| Crystal | Symmetry | Functional | Remark | Total magnetic moment [μB per formula unit] |
|---|---|---|---|---|
| LiMg2Zr | P4/mmm | r²SCAN | the magnetic order is undecided | 0.00 |
| Pt2TiO6 | C2/m | r²SCAN | - | 0.00 |
| GdYO3 | Pnma | r²SCAN | - | 0.00 |
| Ho2Co2SnC | Immm | r²SCAN | 4f moments left out | 0.00 |
| MnFeHfN3 | Cm | r²SCAN | - | 0.00 |
| ZnBeSiO4 | R3c | r²SCAN | - | 0.00 |
| Li8TiS6 | P63cm | r²SCAN | - | 0.00 |
| BaAg2P2 | I4/mmm | r²SCAN | - | 0.00 |
| Sc2CrS4 | C2/m | r²SCAN | another spin order may be lower | 3.97 |
| LaIr3B | R3m | r²SCAN | - | 0.00 |
| BaNiCuP4 | I-4m2 | r²SCAN | - | 0.00 |
| BaMnBi2O8 | C2/m | MGGAC | another spin order may be lower | 3.00 |
| elpasolite Rb2KCoF6 | - | r²SCAN | - | 0.00 |
| TiNbBe4 | F-43m | r²SCAN | - | 0.00 |
| La6AlCrO2 | Fm-3m | HSE06 | another spin order may be lower | 4.29 |
| Hf3TiO8 | P-43m | PBEsol | - | 0.00 |
| La2HfO5 | Pnma | HSE06 | - | 0.00 |
| Pr2InSb4 | P-4m2 | PBEsol | 4f moments left out | 0.00 |
| YNi2Al3 | Cmcm | r²SCAN | - | 0.00 |
| B7Se2 | C2/m | r²SCAN+rVV10 | - | 0.00 |
| Mn2GeP | P-6m2 | r²SCAN | - | 0.00 |
| NbV3O6 | R32 | r²SCAN+U | the magnetic order is undecided | 0.00 |
| Sr3Rh2Bi3 | Cmcm | r²SCAN+rVV10 | - | 0.00 |
| Fe5Zn3 | Cmmm | r²SCAN | the magnetic order is undecided | 13.51 |